Calculated properties

PBEsol gives PtPdGeSi [Pmn21, No. 31] a cell volume of 122.8 Å³, a number of atoms in the cell of 8 and a volume per atom of 15.35 Å³.
r2SCAN predicts that InCu2Bi intermetallic [Pmmn, No. 59] has a cell volume of 158.7 Å³ and a number of formula units Z of 2.
TPSS predicts that ideal β-cristobalite GeO2 has a cell volume (Z = 8) of 503.8 Å³.
PBE predicts that the rubidium lithium gallium fluoride Rb2LiGaF6 [R-3m, No. 166] has a cell volume (hexagonal axes, 60 atoms) of 897.0 Å³.
PBEsol predicts that Ga6N5As [P31m, No. 157] has a cell volume (Z = 1) of 154.0 Å³.
PBEsol gives the ruthenium iridium rhodium silicide Ru4IrRhSi2 [P-4m2, No. 115] a cell volume (Z = 1) of 107.6 Å³.
r2SCAN predicts that the lanthanum copper zinc arsenide LaCuZnAs2 [P3m1, No. 156] has a cell volume of 105.8 Å³ and a number of formula units Z of 1.
PET-OMat-S (machine-learned potential) gives Mn4FeNi5 [P4/mmm] a cell volume of 120.9 Å³ and a number of formula units Z of 1.